Computed values

- AlSI in C2/m: r2SCAN+D3(BJ) cell volume (12 atoms) 358.7 Å³, volume per atom 29.89 Å³
- CuS in P6_3/mmc: PBEsol cell volume 56.79 Å³, number of formula units Z 2
- 2H-CuO2Sc in P6_3/mmc: MACE-MPA-0 (machine-learned potential) cell volume (8 atoms) 104.5 Å³
- AuEuIn4 in Cmcm: PBE+U cell volume 627.8 Å³, number of atoms in the cell 24
- GaP in R-3m: PBE cell volume (hexagonal axes) 251.9 Å³, number of formula units Z 6
- AlInV16 in C2/m: GAM cell volume 508.5 Å³, number of formula units Z 2
- AuBi2Nd in P4/nmm: r2SCAN+rVV10 cell volume 214.1 Å³, number of atoms in the cell 8
- GeScY in P4/nmm: HSE06 cell volume (6 atoms) 139.3 Å³
- AsBInN in R3m: PET-OMat-S (machine-learned potential) cell volume (hexagonal axes) 183.1 Å³, number of atoms in the cell 12
- Al3BN4 in P-43m: r2SCAN+D4 cell volume 73.25 Å³, number of formula units Z 1, volume per atom 9.157 Å³
- BaBi2O4 in Cmcm: HSE12s cell volume (Z = 4) 478.3 Å³
- AgNi3Pd2 in P-1: r2SCAN cell volume 318.7 Å³, number of atoms in the cell 24